Simulation summary

r2SCAN+rVV10 run on SbP2 [C2/m, #12] (remark: metallic, and in good metals electrons carry most of the heat) finished: B/G = 1.92, longitudinal wave speed cL = 3.48 km s⁻¹, S-wave velocity VS = 1.93 km s⁻¹, mean sound speed = 2.15 km s⁻¹, TD = 219 K, theoretical minimum κL = 0.48 W/(m·K)
HSE06 run on RbScO2 [P63/mmc] finished: calculated minimum direct band gap = 5.56 eV, calculated band gap including spin-orbit coupling = 5.08 eV
PBEsol run on CoNiMn2 [P4/mmm] finished: average volume per atom = 11.5 Å^3/atom
r2SCAN + SOC run on AlCs3Ge2O7 [C2/c, #15], n-type carriers finished: largest ratio of power factor to scattering time at 300 K = 2.7 ×10¹⁰ W/(m K² s), largest ratio of power factor to scattering time at 600 K = 7.4 ×10¹⁰ W/(m K² s), largest ratio of power factor to scattering time at 900 K = 13 ×10¹⁰ W/(m K² s)
Boltzmann equation in r2SCAN run on Cs4B6Sb11 [R3, #146] finished: mode-averaged phonon linewidth normalized by frequency at 300 K with the r2SCAN meta-GGA = 3.1 %
r2SCAN run on GaZrPd2 [Pmmn, #59] finished: E_form = -0.76 eV atom⁻¹
r2SCAN run on Rh3Se2 [C2/c, #15] finished: Rh 4d partial density of states at the Fermi level per eV per Rh atom = 0.86, Se 4p partial density of states at the Fermi level per eV per Se atom = 0.25
OFR2 run on SnInAu2Sr [Imm2, #44] finished: electronic density of states near the Fermi level (within about 0.2 eV) = 0.431 states/eV per atom
r2SCAN run on Cu4PdSc5 [P4/mmm, #123] finished: CIELAB lightness L* = 69, a* (CIELAB colour) = 6, color parameter b* = 16, C* = 17
r2SCAN+rVV10 with HSE06 band edges run on Zr(0001) on SiO2(101) [I-42d] (remark: this method failed a lab check: a barrier's change between two metals on one substrate) finished: n-type Schottky barrier = 2.78 eV, p-type Schottky barrier = 5.05 eV
r2SCAN run on Ga2RhV [Fm-3m, #225] finished: E_form = -0.50 eV atom⁻¹
r2SCAN run on NbHf5C6 [C2/m, #12] finished: width of the hyperbolic energy window = 0.00 eV, chroma C* = 3, lightness index L* = 70, a* (redness/greenness) = 1, b* (yellowness/blueness) = 2, minimum ħω_p over polarizations = 4.46 eV
r2SCAN and HSE06 run on Li2CoGeS4 [Pc] finished: high-frequency relative permittivity = 4.70, lattice contribution to the static dielectric constant = 2.18, refractive index (RI) = 2.17, Δn = 0.055, optical reflectivity at photon energies below Eg = 0.136, electronic part of the polarisability (αel) = 20.9 Å³ per formula unit
PBEsol run on MoSnO4 [P213], +3% biaxial strain in the (001) plane, other dimensions held finished: lowest q = 0 optical phonon frequency ν_opt (minus sign if imaginary) = 36.43 cm^-1, direction-averaged optical dielectric constant = 4.457, isotropically averaged refractive index n(λ → ∞) = 2.111
MACE-MPA-0 (machine-learned potential) run on MnCoPtAl [F-43m] finished: bulk elastic modulus = 189 GPa
r2SCAN run on NbSi [Pnma, #62] finished: modulus of elasticity in shear = 103 GPa, elastic modulus (E) = 262 GPa, Poisson's ratio = 0.28, theoretical density = 6.54 g/cc, hydrostatic bulk modulus = 196 GPa, universal elastic anisotropy index = 0.44